* ZrHf4SSe9 (No. 156): vdW-DF3-opt1 heat of formation -1.41 eV per atom
* CdNaRb2Cl5 (No. 36): r2SCAN+rVV10 dNN(Na–Cl) 2.56 Å, dNN(Cd–Cl) 2.58 Å, dNN(Rb–Cl) 3.13 Å
* MgBa4Si2N6 (No. 70): DFT (r2SCAN) principal component of the electric field gradient at the magnesium site 5.14 ×10²¹ V/m², Mg-site field-gradient asymmetry parameter 0.19, Mg NQCC (absolute value) 24.7 MHz, position of the highest-frequency peak in the magnesium NQR spectrum 7.36 MHz, principal component of the electric field gradient at the silicon site 3.00 ×10²¹ V/m², Si-site field-gradient asymmetry parameter 0.26
* double perovskite TaHoSr2O6: DFT (r2SCAN) incompressibility 153 GPa
* RbBi(SeO4)2 (P-3): DFT (r2SCAN) atomic volume 17.9 Å^3/atom
* CaB4O6F2 (P-1), at 300 K: DFT (r2SCAN) median heat-carrier speed 2.6 km/s
* Zr5Li (P4/mmm): DFT (PBEsol) heat of formation 0.09 eV per atom
* MgCuKSe2 (No. 13): r2SCAN+rVV10 heat of formation -1.05 eV per atom
* CuRh4Sc3 (No. 166): phonons alone in r2SCAN, at 300 K conduction-electron mean free path at 300 K calculated with r2SCAN plus any correction for spin-orbit interaction 15.6 nm, intrinsic (phonon-limited) resistivity ρ at 300 K 11.69 μΩ·cm
* Cu3MoTe4 (P-43m): r2SCAN+rVV10 DOS at EF with SOC 0.38 per eV per atom
* CuPt-ordered In2AsP, arsenic-on-indium antisite defect (As_In), 3a site, fractional coordinates 0, 0, 0, growth limit where the defect forms most readily: r2SCAN+rVV10 with HSE06 band edges (remark: further charges may be stable) midgap formation energy 1.19 eV
* cadmium chromium selenide spinel: DFT (r2SCAN) 300 K effective density of valence-band states NV 1.8e+20 per cm³, separation of the two highest valence bands in the VBM spin channel 0.00 eV, absolute energy difference between the majority- and minority-spin VBMs 0.11 eV
* BF2 (No. 14): HSE06+D3 (remark: without LO-TO splitting) highest phonon wavenumber at q = 0 (without LO–TO splitting) 1421 1/cm
* Sn2VSe6 (No. 12), +3% uniaxial strain parallel to [010]: MS-PBEl magnetic moment 0.13 Bohr magnetons per atom
* Fe2SnP (Pmmn): DFT (r2SCAN) (remark: metallic, and in good metals electrons carry most of the heat) ratio of bulk modulus to shear modulus 1.35, longitudinal speed of sound 5.01 km/s, shear wave velocity 3.06 km/s, Debye-averaged speed of sound 3.38 km/s, Debye temperature 408 K, minimum lattice thermal conductivity 1.0 W m-1 K-1
* LaFeF6 (Fm-3m), (001) surface, 4.3 Å film: DFT (PBEsol) max. atomic spin moment ms 3.890 Bohr magnetons